Computed values

We ran r²SCAN on rhombohedral lanthanum nitride (La2N) [#166] and found that its total magnetic moment per atom is 0.26 μ_B/atom. When NbVRuAl [F-43m] is calculated with GGA-PBE, the total magnetic moment per atom is 0.72 μ_B/atom. We ran r²SCAN on hexagonal In-Pb-Bi compound InPbBi [#187] and found that its total magnetic moment per atom is 0.00 μ_B/atom. When orthorhombic Ca4SeS3 [#65] is calculated with r²SCAN, the total magnetic moment per atom is 0.00 μ_B/atom. We ran r2SCAN+U on triclinic potassium chromium fluoride (KCr2F6) [#2] and found that its total magnetic moment per atom is 0.00 μ_B/atom. We ran r²SCAN on tetragonal europium gold germanide (EuAu2Ge2) [#139] and found that its total magnetic moment per atom is 0.00 μ_B/atom. We ran GGA-PBE on trigonal platinum oxide (PtO2) [#164] and found that its total magnetic moment per atom is 0.00 μ_B/atom. When orthorhombic magnesium hydride (MgH2) [#61] is calculated with r²SCAN, the total magnetic moment per atom is 0.00 μ_B/atom.